First-principles data

SiYBON glass (18.9 at.% Si, 14.7 at.% Y, 8.4 at.% B, 29 at.% O and 29 at.% N) / r2SCAN+rVV10 (remark: a learned potential made the glass) / vibrational entropy at 300 K: 1.77 k_B per atom / zero-point energy: 97.1 meV/atom
Sc₄SiN₂S [P-6m2] / r²SCAN / energy above hull: 117 meV/atom / cohesive energy: 5.89 eV/atom / states at Fermi level: 0.28 per eV per atom / unenhanced Sommerfeld coefficient: 5.36 mJ/(mol K²) / density: 3.77 g/cm³